Calculated properties

r²SCAN gives La2B4O9 (space group No. 2) (at 300 K) a cubic anharmonic force as a percentage of the harmonic force at classical thermal displacements of 12, a four-phonon scattering as a percentage of all scattering of heat-carrying phonons of 3 and a percentage of κ_lat carried by phonon coherences of 6.
r²SCAN predicts that CaRu2GeP (space group I4mm) has an optical absorption per unit volume of a small spherical particle in water between 400 and 700 nm of 15 μm²/μm³ and an optical absorption per unit volume of a small spherical particle in water between 700 and 1350 nm of 8.0 μm²/μm³.
PET-OMat-S (machine-learned potential) gives beta-MoB (+0.5% biaxial strain in the (010) plane) a lowest optical phonon frequency at Γ (imaginary shown as negative) of 204.0 cm-1.
r²SCAN predicts that Rb3K3Hg3Te2Se (space group No. 44) (at 3 GPa) has a theoretical Eg^dir of 2.358 eV.
r²SCAN predicts that PrP2 (praseodymium phosphide) (space group No. 14) has a density of states at the Fermi level of 0.035 per eV per atom.
r²SCAN with HSE06 band edges predicts that Y3Si5 on In2AsP(110) (remark: this method failed a lab check: a barrier's change between two contacts on one III–V crystal; this method failed a lab check: a barrier's change between two nitrides or other such compounds on Si or Ge) has an electron barrier height of -0.350 eV and a hole barrier height of 1.10 eV.
HSE06+D3 gives AuGaP2Se6 (space group No. 163) a calculated density of 5.604 g/cm^3, an avg. NN distance rNN of 2.299 angstrom, an a of 6.353 angstrom, a c-axis lattice parameter of 13.60 angstrom and a mean distance between the gold site and the 6 closest atoms of 2.850 angstrom.
r²SCAN+U gives AgCuF4 (silver copper fluoride) (space group No. 140) an interband imaginary permittivity ε″ at 3 eV of 0.76 and an interband imaginary permittivity ε″ at 5 eV of 0.37.
r²SCAN predicts that Zr2TiAu (space group P42/mmc) has a net spin moment of 0.00 μB/atom.
GGA-PBEsol predicts that Hf2V6SiGe3 (space group No. 5) has a formation energy per atom of -0.34 eV per atom.
r²SCAN gives the Ca 2p core level of cubic CaF2 (reference: calcium, in space group 225) a binding energy below the valence band edge of 343.31 eV, a shift in binding energy of -2.89 eV, an initial-state core-level shift of -6.75 eV and a final-state contribution to the CLS of 3.87 eV.
r²SCAN predicts that the Y-Ru-Zn compound Y3Ru2Zn9 (space group No. 71) has a maximum ρλ over the transport axes of 27.9 ×10⁻¹⁶ Ω m².
SevenNet-l3i5 (machine-learned potential) predicts that Hf8TeSeS2 (space group No. 44) has a V/N of 21.0 Å^3/atom.
r²SCAN gives Y6GeTe2S3 (space group No. 12) a modulus of rigidity (G) of 47.3 GPa, a Young's modulus of 118 GPa, a Poisson's ratio of 0.24, a calculated density of 5.39 g/cm^3, a modulus of hydrostatic compression of 76.4 GPa and a universal anisotropy index (5G_V/GR + KV/KR − 6) of 0.90.
r²SCAN + spin-orbit coupling gives PtGeSeS2 (space group C2/m) (remark: The undoped crystal's own electrons and holes change the coefficient by 10 μV/K or more up to 10¹⁸ per cm³ at 900 K, and the second set's often at heavier doping and lower temperature too. Those values hang on the gap, and on giving electrons and holes the same relaxation time. r2SCAN usually makes a gap too narrow. HSE06 gives these bands a gap of 1.72 eV) a conductivity-to-relaxation-time ratio (undoped, most conductive direction, 600 K) of 9.1e-05 ×10¹⁸ per Ω m s, a conductivity-to-relaxation-time ratio (undoped, most conductive direction, 900 K) of 0.0062 ×10¹⁸ per Ω m s, an intrinsic conductivity per relaxation time σ/τ at 600 K along the second most conductive axis of 8.4e-05 ×10¹⁸ per Ω m s, an intrinsic conductivity per relaxation time σ/τ at 900 K along the second most conductive axis of 0.0056 ×10¹⁸ per Ω m s, an intrinsic conductivity per relaxation time σ/τ at 600 K along the least conductive axis of 6e-05 ×10¹⁸ per Ω m s and an intrinsic conductivity per relaxation time σ/τ at 900 K along the least conductive axis of 0.0037 ×10¹⁸ per Ω m s.
r²SCAN gives Sr2MnPt7P3 (strontium manganese platinum phosphide) (space group No. 119) a magnitude of e²qQ/h at the Mn site of 0.466 MHz and a highest ν_NQR(Mn) of 0.140 MHz.
r²SCAN gives Mg4Bi2N (magnesium bismuth nitride) (space group No. 139) an a of 4.353 angstrom, a c-axis lattice parameter of 14.96 angstrom, a calculated density of 6.201 g/cm^3 and an avg. NN distance rNN of 2.397 angstrom.
GGA-PBEsol gives ordered Si0.5Sn0.5O2 (space group No. 65) a formation energy per atom of -2.17 eV per atom.
r²SCAN gives Cu3GaS4 (space group I-42m) a minimum copper–sulfur bond distance d_min of 2.26 angstrom and a minimum gallium–sulfur bond distance d_min of 2.29 angstrom.
r²SCAN+rVV10 with HSE06 band edges gives cubic potassium selenide (110) on top of tetragonal copper gallium diselenide (110) a valence band step from the substrate to the film of -1.01 eV and a conduction band step from the substrate to the film of 0.589 eV.
DFT-LDA gives In2SnSb (indium tin antimonide) (space group No. 160) (remark: doubtful: it includes the strain energy of another functional's geometry) a formation energy per atom of 0.07 eV per atom.
vdW-DF-cx gives PdAlF6 (palladium aluminum fluoride) (space group No. 12) a V/N of 12.1 Å^3/atom.
r²SCAN gives a small electron polaron in Ag2Al2TeS3 (space group No. 5) (remark: no self-trapped carrier was found) a polaron stabilization energy of 0.00 eV.
r²SCAN predicts that the Hf-Rh-Ga compound Hf2RhGa2 (space group No. 127) has a wavelength of the dip in R(λ) of 580 nm and a reflectivity at the bottom of the spectral dip of 45 %.
r²SCAN+U predicts that Ba2LaUO6 (barium lanthanum uranium oxide) (space group No. 148) has a minimum uranium–oxygen bond distance d_min of 2.16 angstrom, a minimum lanthanum–oxygen bond distance d_min of 2.40 angstrom and a minimum barium–oxygen bond distance d_min of 2.67 angstrom.
r²SCAN+rVV10 gives La6Ge2AsSe3 (space group No. 12) a bulk elastic modulus of 67 GPa.
HSE predicts that ZrNb2AlC2 (zirconium niobium aluminum carbide) (space group No. 194) (remark: doubtful: it includes the strain energy of another functional's geometry) has a formation energy per atom of -0.80 eV per atom.
PET-OMat-S (machine-learned potential) predicts that the Zr-Ni-Cu-Al compound ZrNiCuAl (space group No. 186) has a lowest optical phonon frequency at Γ (imaginary shown as negative) of 116.7 cm-1.
HSE gives a neutral O vacancy in LiTaO3 (rhombohedral, charge 0) (remark: this method missed its lab check) a formation energy relative to ½ O2(g) of 6.71 eV.
r²SCAN with HSE06 band edges predicts that the silicon(001)–Sc5Si3 interface, with Pt segregation (remark: this method failed its lab check) has an electron barrier height of 0.23 eV and a hole barrier height of 0.89 eV.
r²SCAN gives LaAgTiO4 (lanthanum silver titanium oxide) (space group No. 129) (remark: elastically unstable) an elastic stiffness constant C11 of 219 GPa, an elastic stiffness constant C12 of 81.3 GPa, an elastic stiffness constant C13 of 108 GPa, an elastic stiffness constant C33 of 141 GPa, an elastic stiffness constant C44 of -20.5 GPa and an elastic stiffness constant C66 of 70.5 GPa.
r²SCAN predicts that Cr4GeSe8 (space group No. 166) has a net spin moment of 0.79 μB/atom.